Compound & Space group & Theory & Remark & Result \\
\hline
MnMgY$_2$O$_6$ & P2$_1$/c, #14 & r2SCAN+U & - & valence band effective density of states N$_v$ at room temperature 4.4e+20 per cm³; separation of the two highest valence bands in the VBM spin channel 0.00 eV; separation of the valence-band edges of the two spin channels 0.02 eV \\
amorphous Hf77La18Si5 oxide & - & r2SCAN+rVV10 & a learned potential made the glass & harmonic lattice specific heat C$_V$ at 500 K 0.335 J/g·K; harmonic lattice specific heat C$_V$ at 600 K 0.346 J/g·K \\
Na2Cu2HfSe4 & C2/m & r2SCAN meta-GGA & - & average Bader volume of Na 9.8 Å3; average Bader volume of Cu 13.5 Å3; average Bader volume of Hf 13.3 Å3; average Bader volume of Se 31.8 Å3 \\
amorphous 54SnO$_2$·46ZnO & - & r2SCAN+rVV10 & a learned potential made the glass & average Z*(O) -2.08 e; average Z*(Sn) 4.04 e; average Z*(Zn) 2.20 e \\
Ta4RuRh5 & P-1 & r2SCAN meta-GGA & - & ħω_p (intraband, unscreened) 3.16 eV; lowest bare plasma energy over all polarisations 2.77 eV; energy of the lowest plasmon mode 23.99 eV; solar absorptance α$_s$ (opaque) 41 %; luminous transmittance of a 10 nm thick film 14 %; width of the hyperbolic region 0.00 eV \\
FeCuO$_3$ & R$\bar{3}$, #148 & r2SCAN+U+rVV10 & - & maximum local moment m$_{max}$ 3.82 μ_B; saturation magnetisation μ_0M_s 0.72 T; energy by which FM order is favored over the best competing order -260 meV per magnetic atom \\
UTl$_3$S$_4$ & Cmmm, #65 & r2SCAN+rVV10 & - & ΔH$_f$ -0.93 eV/atom \\
Nb$_2$TaSi$_2$ & P4/mbm, #127 & DFT-LDA & doubtful: it includes the strain energy of another functional's geometry & ΔH$_f$ -0.67 eV/atom \\